First-principles data

Zr11VO24 in P1
functional: r2SCAN, with HSE06's ε∞
maximum phonon frequency ω_max at Γ (with NAC): 827 cm^-1